First-principles data

Q: What does r²SCAN with HSE06 band edges give for the H interstitial in magnesium phosphide (MgP2) (P4_32_12, no. 96) (at the chemical potential limit most favorable to the defect)?
A: The formation energy with Fermi level in mid gap is 1.41 eV.

Task: estimate the r²SCAN result for CaPd2Au10 intermetallic (Fmmm, no. 69).
Answer: permittivity at 633 nm (ε1) -6.9 and permittivity at 633 nm (ε2) 15

Q: What does r²SCAN give for Y3SiN4H (P63mc)?
A: The energy of formation is -1.6 eV per atom.

Task: estimate the r²SCAN result for the (100) facet of barium scandium cobalt phosphide (BaScCo4P4) (P4/mmm, no. 123) (terminated by ScCo2P2 over BaCo2P2 and, on the other side, terminated by BaCo2P2 over ScCo2P2).
Answer: mean surface energy 1.56 J/m² and mean tensile surface stress averaged over directions 0.5 N/m

Task: estimate the r²SCAN result for CoNi5 (P4/mmm) (-0.8% uniaxial strain along [110]).
Answer: lattice constant a 2.448 Å, lattice constant c 10.55 Å, density 9.261 g/cm³, mean distance to the nearest neighbour 2.448 Å, shortest distance from Ni to its first shell of neighbours 2.448 Å and longest distance from Ni to its first shell of neighbours 2.481 Å

Task: estimate the HISS result for Y2AgZn4Ga3 intermetallic (P-4m2, no. 115).
Answer: volume 19 Å³ per atom

Q: What does r²SCAN give for La2RuZn2 intermetallic (C2/m, no. 12)?
A: The resistivity times mean free path along worst axis is 33.1 ×10⁻¹⁶ Ω m².

Q: What does r²SCAN give for cobalt telluride (Co3Te8) (R-3, no. 148)?
A: The plasma frequency is 1.72 eV, the rms Fermi velocity is 3.81 ×10⁵ m/s, the resistivity times mean free path is 66.4 ×10⁻¹⁶ Ω m², the lowest plasma frequency is 1.41 eV, the highest plasma frequency is 1.86 eV and the resistivity times mean free path along best axis is 58.3 ×10⁻¹⁶ Ω m².

Q: What does r²SCAN give for La12Ni6P (Im-3)?
A: The plasma frequency is 1.92 eV, the rms Fermi velocity is 1.80 ×10⁵ m/s and the resistivity times mean free path is 26.5 ×10⁻¹⁶ Ω m².

Q: What does r²SCAN give for Y2GeO5 (C2/c) (remark: or more)?
A: The hole mass in the heaviest direction is 50 mₑ.

Q: What does r²SCAN give for the (10-10) Zr5Sb3N surface (P6_3/mcm, no. 193)?
A: The surface energy is 1.2 J/m².

Q: What does r²SCAN+rVV10 give for C12H12HoNaO12 (C2221)?
A: The mean Bader basin volume (Na) is 8.7 Å³, the mean Bader basin volume (Ho) is 12.4 Å³, the mean Bader basin volume (H) is 4.0 Å³, the mean Bader basin volume (C) is 8.3 Å³ and the mean Bader basin volume (O) is 16.3 Å³.

Q: What does r²SCAN give for lanthanum silver nitride (La4AgN2) (Cmcm, no. 63)?
A: The net moment is 0.1 μB per atom.

Task: estimate the r²SCAN+rVV10 and HSE06 result for C6H8MnO4S2 (P2_12_12, no. 18).
Answer: electronic permittivity 2.92, ionic permittivity 1.51, refractive index 1.71, birefringence 0.107, reflectance below the gap 0.068 and electronic polarisability 19.4 Å³ per formula unit

Task: estimate the r²SCAN+rVV10 result for silver antimonide (AgSb) (Cmcm, no. 63).
Answer: unscreened plasma energy of free electrons 7.16 eV, least unscreened plasma energy over polarisations 5.36 eV, lowest plasmon 12.34 eV, plasmonic quality −ε1/ε2 at 633 nm 0.50, sunlight absorbed by an opaque piece 25 % and daylight through a 10 nm film 23 %

Task: estimate the r²SCAN+rVV10 result for ThCuPO (P4/nmm, no. 129).
Answer: volume 16 Å³ per atom